Calculated properties

Task: estimate the DFT-PBEsol result for ScBi₃As₄O₁₆ (space group P2).
Answer: unit-cell volume 298.8 Å³ and number of atoms in the cell 24

Task: estimate the DFT (LDA) result for MnSe (space group I4̄m2).
Answer: cell volume (4 atoms) 89.83 Å³

Task: estimate the WC result for TiGe₂O₆ (space group C2).
Answer: cell volume (Z = 2) 260.5 Å³

Q: What does SevenNet-l3i5 (machine-learned potential) give for HgP₂ (space group Pna2₁)?
A: The cell volume V is 288.0 Å³, the number of formula units Z is 4 and the volume per atom is 24.00 Å³.

Task: estimate the DFT-PBEsol result for Pb2Sn2TeSe3 (space group I4/mmm).
Answer: unit cell volume 460.9 Å³ and number of formula units Z 2

Task: estimate the DFT (LDA) result for PbHgSe₂ (space group P3m1).
Answer: cell volume V (4 atoms) 127.9 Å³

Task: estimate the r2SCAN+U result for Cs₃CuHg₂F₉ (space group C2/m).
Answer: unit cell volume 531.9 Å³ and number of atoms in the cell 30

Task: estimate the DFT-r2SCAN result for ordered In₀.₅Al₀.₅BP₂ (space group Pmm2).
Answer: volume of the conventional unit cell 134.7 Å³ and number of atoms in the cell 8

Task: estimate the DFT (LDA) result for 1T-HfS₂.
Answer: conventional cell volume (Z = 1) 61.88 Å³

Task: estimate the vdW-DF-C09 result for Sc₂Se₂Te (space group Immm).
Answer: conventional cell volume (Z = 2) 260.4 Å³

Task: estimate the HSE06+D3 result for Ga₂TeS (space group C2/m).
Answer: cell volume V 429.8 Å³ and number of formula units Z 4

Q: What does DFT-HSE06 give for VAs4 (space group C2/c)?
A: The unit cell volume is 377.0 Å³ and the number of atoms in the cell is 20.

Task: estimate the DFT-r2SCAN result for Ca2C2At (space group C2/c).
Answer: volume of the conventional unit cell 468.2 Å³, number of atoms in the cell 20 and volume per atom 23.41 Å³

Q: What does DFT-PBE give for monoclinic Nb₆C₅?
A: The volume of the conventional unit cell is 272.3 Å³ and the number of formula units Z is 2.

Q: What does DFT-PBE give for Na₄RuIrO₆ (space group C2)?
A: The conventional cell volume is 279.2 Å³ and the number of atoms in the cell is 24.

Q: What does MACE-MPA-0 (machine-learned potential) give for Au₇Al₃ (space group C2/m)?
A: The unit cell volume (Z = 2) is 344.4 Å³.

Q: What does SevenNet-l3i5 (machine-learned potential) give for CoNiGeSi (space group P2₁)?
A: The unit-cell volume (8 atoms) is 95.84 Å³.

Q: What does PET-OMat-S (machine-learned potential) give for AlSnS2 (space group I4/mcm)?
A: The volume of the unit cell (16 atoms) is 385.9 Å³ and the volume per atom is 24.12 Å³.

Task: estimate the DFT-PBEsol result for NbMnNi₂ (space group I4/mmm).
Answer: unit-cell volume (8 atoms) 97.51 Å³

Q: What does DFT-r2SCAN give for TbAl₂C₂H (space group R3̄m)?
A: The volume of the conventional unit cell (hexagonal axes, Z = 6) is 446.8 Å³.

Task: estimate the BEEF-vdW result for WP (space group I4₁md).
Answer: unit cell volume 117.2 Å³ and number of atoms in the cell 8

Task: estimate the DFT-r2SCAN result for Pt2Ni2Cu3Ru (space group Fmmm).
Answer: unit-cell volume (32 atoms) 401.1 Å³ and volume per atom 12.53 Å³

Task: estimate the DFT-r2SCAN result for RuAuBi₂O₆ (space group R3) (remark: doubtful).
Answer: volume of the conventional unit cell (hexagonal axes, 30 atoms) 426.7 Å³

Q: What does r2SCAN+rVV10 give for ZnI₂ (space group P3̄m1)?
A: The volume of the conventional unit cell (Z = 1) is 95.49 Å³.